First-principles data

SrCaZnBi2 (Cmc21), holes
functional: r²SCAN + SOC
remark: The undoped crystal's own electrons and holes change the coefficient by 10 μV/K or more up to 10¹⁹ per cm³ at 300 K, up to 10²⁰ at 600 K and up to 10²⁰ at 900 K, and the second set's often at heavier doping and lower temperature too. Those values, of which some even have their sign reversed, hang on the overlap, and on giving electrons and holes the same relaxation time. r2SCAN can close a real gap. HSE06 gives these bands no gap
Seebeck coefficient at 600 K (doping 1e+18 per cm³): -16 μV/K
Seebeck coefficient at 600 K (doping 1e+19 per cm³): -7 μV/K
Seebeck coefficient at 600 K (doping 1e+20 per cm³): 61 μV/K
Seebeck coefficient at 600 K (doping 1e+21 per cm³): 31 μV/K

rhombohedral Rb4CePm3S8 (R-3m)
functional: r²SCAN+rVV10
nearest neighbours (Pm–S): 2.84 Å
nearest neighbours (Ce–S): 2.87 Å
nearest neighbours (Rb–S): 3.32 Å

tetragonal KMgSb (P4/nmm)
functional: mBEEF
energy of formation: -0.67 eV per atom

triclinic C14H18Ag2I4N2 (P-1)
functional: r²SCAN+rVV10
energy above hull: 146 meV/atom
cohesive energy: 4.40 eV/atom
density: 2.97 g/cm³
formation energy with spin-orbit coupling: -0.109 eV/atom

Cs2OSeCl4 (Cmcm)
functional: r²SCAN+rVV10
hole mass (along a): 1.3 m_e
hole mass (along c): 7.1 m_e

tetragonal CaPdF4 (I4/mcm), conduction electrons
functional: HSE06 + SOC
Seebeck coefficient at 900 K (doping 1e+18 per cm³): -802 μV/K
Seebeck coefficient at 900 K (doping 1e+19 per cm³): -603 μV/K
Seebeck coefficient at 900 K (doping 1e+20 per cm³): -405 μV/K
Seebeck coefficient at 900 K (doping 1e+21 per cm³): -211 μV/K

orthorhombic Ni3CuAl4 (Pmmm)
functional: r²SCAN-L
density of states within about 0.4 eV of the Fermi level: 0.340 states/eV per atom

Lu6Cu23 (Fm-3m)
functional: r²SCAN
mean Bader charge (Lu): 1.48 e
mean Bader charge (Cu): -0.39 e

AlSb, antimony-site nitrogen (N(Sb)), Δμ at the growth limit of lowest defect ΔH_f
functional: r²SCAN+rVV10 with HSE06 band edges
formation energy with Fermi level in mid gap: 3.12 eV

CaF2(111)/Co(0001) interface
functional: r²SCAN+rVV10
remark: this method failed a lab check: a work of adhesion's change between two substrates
work of separation: 0.49 J/m²
work of adhesion (at most twice the metal's surface energy): 0.49 J/m²
contact angle: 144 degrees

Pm-3m ThTe(100) on Pca21 CoAsS(010)
functional: r²SCAN+rVV10
shortest distance across: 2.62 Å
interface dipole: -0.94 eV

monoclinic Si2Se3S (Cm), selenium-site fluorine (F(Se)), Wyckoff site 2a, x = 0.12, y = 0, z = 0.35
functional: r²SCAN+rVV10 with HSE06 band edges
transition level above valence band (+1/0): 1.04 eV
transition level below conduction band (+1/0): 1.85 eV
transition level above valence band (0/-1): 1.97 eV
transition level below conduction band (0/-1): 0.92 eV

tetragonal GeO2(100) on a tetragonal BaWO4(101) substrate
functional: r²SCAN+rVV10
work of separation: 0.23 J/m²
shortest distance across: 2.84 Å
interface dipole: 0.13 eV

rhombohedral Fe2Sn(PO4)3 (R-3c)
functional: HSE06
sizes of the largest moments within atomic spheres (Fe): 4.03 μB
sizes of the largest moments within atomic spheres (Sn): 0.22 μB

tetragonal Hf2CrZn (P4/mmm)
functional: r²SCAN
mean Bader basin volume (Hf): 16.5 Å³
mean Bader basin volume (Cr): 18.2 Å³
mean Bader basin volume (Zn): 19.2 Å³

monoclinic Bi4O3(BO3)2 (P2_1/c)
functional: GGA-PBE
static permittivity: 53.5

PNSe (P32)
functional: GGA-PBEsol
lowest optical phonon at the zone centre (negative if imaginary): 61.13 cm⁻¹
mean electronic relative permittivity: 7.559
long-wavelength refractive index (mean over directions): 2.749
birefringence (extraordinary less ordinary index): -0.004

rhombohedral MgHfO3 (R3c), T/K = 600
functional: r²SCAN
lattice thermal conductivity: 5.4 W/(m K)
isotopically pure lattice thermal conductivity: 5.4 W/(m K)
lattice thermal conductivity in 100 nm grains: 3.9 W/(m K)
lattice thermal diffusivity: 1.6 mm²/s
isochoric heat capacity: 3.38 MJ/(m³ K)
heat capacity weighted anharmonic linewidth percent of frequency: 3.2

orthorhombic AuSnTe (Pmn2_1)
functional: r²SCAN+rVV10
bulk modulus: 73 GPa

trigonal BaSrAu2Sb2 (P-3m1)
functional: r²SCAN+rVV10
field gradient Vzz (Sb): -23.9 ×10²¹ V/m²
field gradient's asymmetry (Sb): 0.00
quadrupole coupling size (Sb): 314 MHz
highest NQR line (Sb): 94.3 MHz

tetragonal Ca2CuAu4Ge3 (P-4m2)
functional: r²SCAN
volume: 20.0 Å³ per atom

monoclinic C4H8N2O4 (C2/m), +1.2% [100]/[010] shear strain
functional: rVV10
energy relative to the unstrained cell: 0.048 meV/atom
shear stress: 0.139 GPa

cubic SiGe(110) on a cubic KZnF3(100) substrate, lattice match 3
functional: r²SCAN+rVV10
work of separation: 0.819 J/m²
shortest distance across: 1.63 Å
interface dipole: 0.179 eV

monoclinic Li4CrU3S8 (C2/m)
functional: r²SCAN
plasma frequency: 1.49 eV
rms Fermi velocity: 3.01 ×10⁵ m/s
resistivity times mean free path: 68.4 ×10⁻¹⁶ Ω m²
lowest plasma frequency: 0.39 eV
highest plasma frequency: 1.90 eV
resistivity times mean free path along best axis: 41.2 ×10⁻¹⁶ Ω m²

monoclinic SrBaO4 (C2/m)
functional: r²SCAN
hole mass (harmonic mean over directions): 2.981 m_e

rhombohedral CsLi2SbI6 (R-3)
functional: r²SCAN shifted to the HSE06 gap + SOC
refractive index at 589 nm (across c): 2.37
refractive index at 589 nm (along c): 2.26

tetragonal Mn2NF (I4_1/amd)
functional: r²SCAN
volume: 11.7 Å³ per atom

tetragonal Ni4Ag3 (I4/mmm)
functional: HSE06
density of states within about 0.2 eV of the Fermi level: 0.287 states/eV per atom
spin polarisation near the Fermi level: -15.10 %
largest spin moment on one atom: 0.827 μB

orthorhombic Mg5Ni6Ga (Immm)
functional: r²SCAN
mean Bader charge (Mg): 1.56 e
mean Bader charge (Ni): -1.31 e
mean Bader charge (Ga): 0.03 e

LuOCl (R-3m)
functional: r²SCAN+rVV10
distance to the next valence band: 0.27 eV

tetragonal Ba2MgIn3Ge4 (P-4m2)
functional: r²SCAN
absorption of a small sphere in water (400 to 700 nm): 12 μm²/μm³
absorption of a small sphere in water (700 to 1350 nm): 6.2 μm²/μm³

trigonal InAlWO6 (P-31c)
functional: PET-MAD-S 1.6 (machine-learned potential)
volume: 11.0 Å³ per atom